r²SCAN+D3(BJ) gives a nanosheet of Te2Se (double layer, interlayer rotation 180°, Te at the Se top site) an interlayer binding energy of the bilayer of 0.204 J/m².